Computed values

r2SCAN+rVV10 gives Ag₂MgSiSe₄ (I4̄2m, #121) (temperature: 300 K) a frequency below which heat is carried (50%) of 45 cm-1 and a frequency below which heat is carried (90%) of 145 cm-1. r2SCAN+U predicts that ZnNi₂O₄ (I4₁/a, #88) (temperature: 600 K) has a frequency below which heat is carried (50%) of 79 cm-1 and a frequency below which heat is carried (90%) of 223 cm-1. r2SCAN+U gives Na₃Ni(CO₃)(PO₄) (sodium nickel carbonophosphate) (P2₁/m, #11) (temperature: 300 K) a frequency below which heat is carried (50%) of 65 cm-1 and a frequency below which heat is carried (90%) of 197 cm-1. r2SCAN predicts that Sc₃Al₅O₁₂ (Ia3̄d, #230) (temperature: 300 K) has a frequency below which heat is carried (50%) of 74 cm-1 and a frequency below which heat is carried (90%) of 257 cm-1. r2SCAN predicts that Gd₃ScO₆ (Cmc2₁, #36) (temperature: 300 K) has a frequency below which heat is carried (50%) of 46 cm-1 and a frequency below which heat is carried (90%) of 147 cm-1. r2SCAN gives K₂SmMoO₄(PO₄) (Ibca, #73) (temperature: 300 K) a frequency below which heat is carried (90%) of 841 cm-1. r2SCAN+rVV10 gives LuSBr (Pmmn, #59) (temperature: 600 K) a frequency below which heat is carried (50%) of 43 cm-1 and a frequency below which heat is carried (90%) of 131 cm-1. r2SCAN+rVV10 predicts that In₇AlP₈ (F4̄3m, #216) (temperature: 300 K) has a frequency below which heat is carried (50%) of 46 cm-1 and a frequency below which heat is carried (90%) of 78 cm-1. r2SCAN gives SnSi₂S₆ (C2/c, #15) (temperature: 300 K) a frequency below which heat is carried (50%) of 37 cm-1 and a frequency below which heat is carried (90%) of 112 cm-1. r2SCAN predicts that InAlP2 (I-42d) (at 300 K) has a frequency below which heat is carried (50%) of 41 cm-1 and a frequency below which heat is carried (90%) of 92 cm-1. r2SCAN predicts that Sr₃CoON₂ (P4/mmm, #123) (temperature: 600 K) has a frequency below which heat is carried (50%) of 72 cm-1 and a frequency below which heat is carried (90%) of 165 cm-1. r2SCAN+rVV10 gives SiAsSe (Pnna, #52) (temperature: 300 K) a frequency below which heat is carried (50%) of 41 cm-1 and a frequency below which heat is carried (90%) of 116 cm-1. r2SCAN+rVV10 predicts that BaGa₂Te₂S₂ (Cccm, #66) (temperature: 600 K) has a frequency below which heat is carried (50%) of 37 cm-1 and a frequency below which heat is carried (90%) of 130 cm-1. r2SCAN+rVV10 gives AlPS₄ (aluminum thiophosphate) (P4̄2c, #112) (temperature: 300 K) a frequency below which heat is carried (50%) of 191 cm-1 and a frequency below which heat is carried (90%) of 325 cm-1. r2SCAN predicts that Ba₂MgH₆ (P3̄m1, #164) (temperature: 300 K) has a frequency below which heat is carried (50%) of 57 cm-1 and a frequency below which heat is carried (90%) of 99 cm-1. r2SCAN+U gives cubic spinel cobalt ferrite (temperature: 600 K) a frequency below which heat is carried (50%) of 61 cm-1 and a frequency below which heat is carried (90%) of 171 cm-1. r2SCAN+U gives CaV2O5 (Pmmn) (at 300 K) a frequency below which heat is carried (50%) of 97 cm-1 and a frequency below which heat is carried (90%) of 398 cm-1. r2SCAN gives BaTi₄O₉ (barium tetratitanate) (Pmmn, #59) (temperature: 300 K) a frequency below which heat is carried (50%) of 141 cm-1 and a frequency below which heat is carried (90%) of 380 cm-1. r2SCAN predicts that YAlGeO5 (Pbam) (at 600 K) has a frequency below which heat is carried (50%) of 87 cm-1 and a frequency below which heat is carried (90%) of 311 cm-1. r2SCAN gives BaVO₂(PO₄) (P2₁/c, #14) (temperature: 600 K) a frequency below which heat is carried (50%) of 45 cm-1 and a frequency below which heat is carried (90%) of 249 cm-1. r2SCAN+U predicts that V2WO6 (P42/mnm) (at 300 K) has a frequency below which heat is carried (50%) of 78 cm-1 and a frequency below which heat is carried (90%) of 241 cm-1. r2SCAN predicts that NiAs-type MgSe (P63/mmc) (at 300 K) has a frequency below which heat is carried (50%) of 93 cm-1 and a frequency below which heat is carried (90%) of 181 cm-1. r2SCAN+U gives ZnMnIrO₆ (P3̄1c, #163) (temperature: 600 K) a frequency below which heat is carried (50%) of 66 cm-1 and a frequency below which heat is carried (90%) of 183 cm-1. r2SCAN gives La₃UO₆Cl₃ (P6₃/m, #176) (temperature: 300 K) a frequency below which heat is carried (50%) of 45 cm-1 and a frequency below which heat is carried (90%) of 374 cm-1. r2SCAN+U gives NiGeTeO₆ (P3̄1c, #163) (temperature: 600 K) a frequency below which heat is carried (50%) of 82 cm-1 and a frequency below which heat is carried (90%) of 257 cm-1. r2SCAN gives AgCu2SbS4 (I-42m) (at 300 K) a frequency below which heat is carried (50%) of 29 cm-1 and a frequency below which heat is carried (90%) of 91 cm-1. r2SCAN predicts that MgGa₂SiN₄ (I4̄2m, #121) (temperature: 600 K) has a frequency below which heat is carried (50%) of 106 cm-1 and a frequency below which heat is carried (90%) of 212 cm-1. r2SCAN predicts that ScTaO₄ (scandium tantalate) (P2₁/c, #14) (temperature: 300 K) has a frequency below which heat is carried (50%) of 84 cm-1 and a frequency below which heat is carried (90%) of 229 cm-1. r2SCAN+rVV10 predicts that Zn₄(P₂S₆)₃ (C2/m, #12) (temperature: 300 K) has a frequency below which heat is carried (50%) of 33 cm-1 and a frequency below which heat is carried (90%) of 73 cm-1. r2SCAN predicts that Mn₂Os(CN)₆ (manganese hexacyanoosmate(II)) (P3̄1m, #162) (temperature: 300 K) has a frequency below which heat is carried (50%) of 46 cm-1 and a frequency below which heat is carried (90%) of 120 cm-1. r2SCAN predicts that α-BP₃N₆ (temperature: 300 K) has a frequency below which heat is carried (50%) of 116 cm-1 and a frequency below which heat is carried (90%) of 263 cm-1. r2SCAN gives beta-Y₂NCl₃ (temperature: 600 K) a frequency below which heat is carried (50%) of 54 cm-1 and a frequency below which heat is carried (90%) of 176 cm-1.